Crystal, Space group, Functional, Result
monoclinic BaNb2O6 (barium metaniobate), "C2/m, #12", LDA, unit cell volume (18 atoms) 269.9 Å³
rhombohedral In2B3P4As, "R3m, #160", LDA, unit cell volume (hexagonal axes) 469.1 Å³; number of atoms in the cell 30
tetragonal ScTiPd6, "P4/mmm, #123", OFR2, unit cell volume (8 atoms) 119.7 Å³
monoclinic TiNbCN, "Cm, #8", PBEsol, unit cell volume (24 atoms) 244.8 Å³; volume per atom 10.20 Å³
ZrTi4N5, I4/m, r²SCAN, unit cell volume 202.1 Å³; number of formula units Z 2; volume per atom 10.10 Å³
cubic Cs3TaS4, "P213, #198", r2SCAN+rVV10, unit cell volume (32 atoms) 1149 Å³; volume per atom 35.92 Å³
Sr3MnGe2O9, C2/c, PBE+U, unit cell volume 993.6 Å³; number of atoms in the cell 60
Tm3Ru2Ge3, Cmcm, PBEsol, unit cell volume (Z = 4) 602.9 Å³; volume per atom 18.84 Å³
monoclinic ScBi2AlO6, "P21/c, #14", MACE-MPA-0 (machine-learned potential), unit cell volume 245.8 Å³; number of atoms in the cell 20; volume per atom 12.29 Å³
tetragonal In4As3Te, "I-42m, #121", r2SCAN+rVV10, unit cell volume (16 atoms) 496.0 Å³
Cu5Si, P-62m, mBEEF, unit cell volume (Z = 1) 68.54 Å³
trigonal CeCuSnH, "P-3m1, #164", SevenNet-l3i5+D3(BJ) (machine-learned potential), unit cell volume 138.7 Å³; number of formula units Z 2
monoclinic C28Cl14O6, "P21/c, #14", SevenNet-0+D3(BJ) (machine-learned potential), unit cell volume 1566 Å³; number of atoms in the cell 96
hexagonal sodium antimonide, "P63/mmc, #194", vdW-DF-cx, unit cell volume (Z = 2) 237.4 Å³
hexagonal ZrTi5Al3, "P63/mcm, #193", r²SCAN, unit cell volume (18 atoms) 310.3 Å³; volume per atom 17.24 Å³
tetragonal ordered Sr0.5Ca0.5ZnCl4, "I-4, #82", r2SCAN+D3(BJ)-ATM, unit cell volume (24 atoms) 576.7 Å³
tetragonal NdTe2 (neodymium ditelluride), "P4/nmm, #129", r2SCANh, unit cell volume (6 atoms) 185.6 Å³
orthorhombic CSi2, "Imm2, #44", GFN1-xTB (tight binding), unit cell volume (12 atoms) 171.3 Å³
ScVRu2, P4/mmm, r²SCAN, unit cell volume (Z = 1) 59.04 Å³
trigonal Ag2MnN2, "P-3m1, #164", SevenNet-l3i5 (machine-learned potential), unit cell volume 60.59 Å³; number of atoms in the cell 5
rhombohedral RuPtPd4Bi6, "R-3, #148", PBEsol, unit cell volume (hexagonal axes) 788.3 Å³; number of atoms in the cell 36
orthorhombic V5W3, "Cmmm, #65", rVV10, unit cell volume (16 atoms) 235.7 Å³
β-brass (CuZn), "Pm-3m, #221", SevenNet-l3i5 (machine-learned potential), unit cell volume 25.93 Å³; number of formula units Z 1
rhombohedral YCd2SbO6, "R3, #146", HISS, unit cell volume (hexagonal axes) 387.3 Å³; number of formula units Z 3; volume per atom 12.91 Å³